[r2SCAN with spin–orbit coupling] In2SeS2 (P-3m1) (remark: The undoped crystal's own electrons and holes change the coefficient by 10 μV/K or more up to 10¹⁸ per cm³ at 600 K and up to 10²⁰ at 900 K, and the second set's often at heavier doping and lower temperature too. Those values, of which some even have their sign reversed, hang on the gap, and on giving electrons and holes the same relaxation time. r2SCAN usually makes a gap too narrow. HSE06 gives these bands a gap of 1.02 eV): ratio of a-axis electrical conductivity to relaxation time at 600 K without doping = 0.037 ×10¹⁸ per Ω m s, ratio of a-axis electrical conductivity to relaxation time at 900 K without doping = 0.55 ×10¹⁸ per Ω m s, conductivity-to-relaxation-time ratio (undoped, c direction, 600 K) = 0.032 ×10¹⁸ per Ω m s, conductivity-to-relaxation-time ratio (undoped, c direction, 900 K) = 0.43 ×10¹⁸ per Ω m s
[r2SCAN+rVV10] amorphous 79ZrO2-21BaO (mol%) (remark: a learned potential made the glass): k_min(300 K) in the Cahill-Pohl model = 0.91 W m⁻¹ K⁻¹, Cahill-Pohl lower limit to the thermal conductivity at high T = 1.0 W m⁻¹ K⁻¹, P-wave velocity VP = 5.28 km/s, transverse sound velocity = 2.78 km/s
[r²SCAN] NaH3Se2O6 (P21/c): principal EFG component Vzz at the Na site = -1.39 ×10²¹ V/m², asymmetry parameter η of the Na EFG tensor = 0.92, magnitude of the Na quadrupole coupling constant = 3.51 MHz, Na NQR frequency ν_NQR (highest line) = 1.99 MHz, principal EFG component Vzz at the Se site = -37.0 ×10²¹ V/m², asymmetry parameter η of the Se EFG tensor = 0.28
[GW (G₀W₀@r2SCAN)] orthorhombic Al2Ga3As5 (Imm2): calculated minimum direct band gap = 2.038 eV; vs experiment: Al0.40Ga0.60As (alloy, F-43m): band gap = 1.92 eV (film, 296 K, band-edge photoluminescence peak energy, composition by AES)